Task: estimate the r2SCAN+rVV10 result for 2H-NbTe₂.
Answer: unit cell volume (6 atoms) 164.7 Å³